Task: estimate the r2SCAN with HSE06 band edges result for arsenic substituting for sulfur (As_{S}) in NdPS in No. 62 (Wyckoff 4c, x = 0.48, y = 0.25, z = 0.69) (remark: 4f levels left out).
Answer: (+1/0) level relative to the valence band maximum 0.16 eV, (+1/0) level's depth below the conduction band minimum 0.60 eV, (0/−1) level relative to the valence band maximum 0.54 eV and (0/−1) level's depth below the conduction band minimum 0.22 eV

Q: What does DFT-HSE06 give for F on O's site in C15H15NO8 in P-1 (site 2i at 0.05 0.11 0.1)?
A: The (+1/0) level relative to the valence band maximum is 1.36 eV and the (+1/0) level's depth below the conduction band minimum is 1.91 eV.

Q: What does r2SCAN+rVV10 with HSE06 band edges give for bromine substituting for sulfur (Br_{S}) in barium trisulfide (BaS3) in No. 113 (on the 4e position, fractional coordinates 0.18, 0.68, 0.48)?
A: The (0/−1) level relative to the valence band maximum is 1.29 eV and the (0/−1) level's depth below the conduction band minimum is 1.18 eV.

Q: What does r2SCAN with HSE06 band edges give for erbium substituting for titanium (Er_{Ti}) in baddeleyite-type titanium dioxide in No. 14 (remark: 4f levels left out)?
A: The (0/−1) level relative to the valence band maximum is 0.42 eV and the (0/−1) level's depth below the conduction band minimum is 3.41 eV.

Q: What does r2SCAN+rVV10 with HSE06 band edges give for Sb on Sn's site in Zr3Sn2Se8 in C2/m?
A: The (+1/0) level relative to the valence band maximum is 0.88 eV and the (+1/0) level's depth below the conduction band minimum is 0.02 eV.

Q: What does DFT-HSE06 give for bromine substituting for sulfur (Br_{S}) in gallium(II) sulfide (GaS) in No. 166 (remark: further charges may be stable)?
A: The (+1/−1) level relative to the valence band maximum is 1.84 eV and the (+1/−1) level's depth below the conduction band minimum is 0.58 eV.

Task: estimate the DFT-HSE06 result for the vacancy-arsenic pair (V_{Si}–As_{Si}) in zinc-blende SiGe (alloy with ordered site occupancy) (remark: As_Si–v_Si(+1) can rearrange into a lower defect; As_Si–v_Si(0) can rearrange into a lower defect).
Answer: (+1/0) level relative to the valence band maximum 0.11 eV and (+1/0) level's depth below the conduction band minimum 0.99 eV

Task: estimate the DFT-HSE06 result for chlorine substituting for oxygen (Cl_{O}) in Mg3Al14O24 in No. 8 (site 2a: 0.27 0 0.63) (remark: further charges may be stable).
Answer: (+1/0) level relative to the valence band maximum 6.35 eV, (+1/0) level's depth below the conduction band minimum 0.08 eV, (0/−1) level relative to the valence band maximum 6.38 eV and (0/−1) level's depth below the conduction band minimum 0.05 eV

Task: estimate the DFT-HSE06 result for silicon substituting for aluminum (Si_{Al}) in chalcopyrite copper aluminum diselenide (remark: further charges may be stable).
Answer: (+1/−1) level relative to the valence band maximum 1.81 eV and (+1/−1) level's depth below the conduction band minimum 0.47 eV

Task: estimate the r2SCAN with HSE06 band edges result for a zinc vacancy (V_{Zn}) in Hg2CdZnS4 in No. 121.
Answer: (+4/+2) level relative to the valence band maximum 0.29 eV, (+4/+2) level's depth below the conduction band minimum 1.08 eV, (+2/0) level relative to the valence band maximum 0.55 eV, (+2/0) level's depth below the conduction band minimum 0.82 eV, (0/−2) level relative to the valence band maximum 0.79 eV and (0/−2) level's depth below the conduction band minimum 0.57 eV

Q: What does DFT-r2SCAN give for C on Al's site next to N on O's site in alpha-Al2O3 in R-3c (remark: C_Al–N_O(-4) has rearranged away from the named sites; C_Al–N_O(-4) may not be converged; the host may rearrange around C_Al–N_O(-4))?
A: The (−3/−4) level relative to the valence band maximum is 6.69 eV.

Q: What does DD-RSH-CAM give for a lithium-on-lanthanum antisite (Li_{La}) in Li5La5Si4N12 in No. 117 (Wyckoff 2d, x = 0, y = 0.5, z = 0.5)?
A: The (−1/−2) level relative to the valence band maximum is 1.30 eV and the (−1/−2) level's depth below the conduction band minimum is 2.70 eV.

Q: What does DD-RSH-CAM give for a copper vacancy (V_{Cu}) in wurtzite-stannite Cu2MgSiS4?
A: The (0/−1) level relative to the valence band maximum is 0.21 eV and the (0/−1) level's depth below the conduction band minimum is 3.62 eV.

Task: estimate the DFT-HSE06 result for interstitial Si in GeSiS3 in P21/c.
Answer: (+4/+3) level relative to the valence band maximum 0.02 eV, (+4/+3) level's depth below the conduction band minimum 2.88 eV, (+3/+2) level relative to the valence band maximum 0.06 eV, (+3/+2) level's depth below the conduction band minimum 2.84 eV, (+2/0) level relative to the valence band maximum 1.19 eV and (+2/0) level's depth below the conduction band minimum 1.71 eV

Q: What does r2SCAN with HSE06 band edges give for iron substituting for tin (Fe_{Sn}) in Cu2HgSnSe3S in No. 8 (remark: further charges may be stable)?
A: The (0/−1) level relative to the valence band maximum is 0.06 eV and the (0/−1) level's depth below the conduction band minimum is 0.35 eV.

Task: estimate the r2SCAN+rVV10 with HSE06 band edges result for Hg vacancy in HgZn3Te4 in Pmn21 (remark: further charges may be stable).
Answer: (0/−1) level relative to the valence band maximum 0.12 eV, (0/−1) level's depth below the conduction band minimum 1.52 eV, (−1/−2) level relative to the valence band maximum 0.21 eV and (−1/−2) level's depth below the conduction band minimum 1.43 eV